First-principles data

orthorhombic TiIr in Cmmm was studied in LDA, where its D(E) averaged from about 0.2 eV below to about 0.2 eV above EF equals 0.798 states/eV per atom and its average electron speed at the Fermi level equals 3.620 10⁵ m/s.

fluorite-type PtSn₂ (under biaxial strain of +2.4% in the (110) plane, other dimensions fixed) was studied in SCAN, where its D(E) averaged from about 0.2 eV below to about 0.2 eV above EF equals 0.329 states/eV per atom and its average electron speed at the Fermi level equals 8.927 10⁵ m/s.